## ScHfReC3 (P-6m2, No. 187)
r2SCAN meta-GGA results
net magnetic moment: 0.00 μB/formula unit

## MgGa2SiAs4 (I-42m, No. 121)
r2SCANh results
net magnetic moment: 0.00 μB/formula unit

## CaPdCoP2 (F222, No. 22)
HSE06 hybrid DFT results
remark: another spin order may be lower
net magnetic moment: 1.80 μB/formula unit

## Ti3Mn4GaH (P4/mmm, No. 123)
r2SCAN meta-GGA results
net magnetic moment: 0.00 μB/formula unit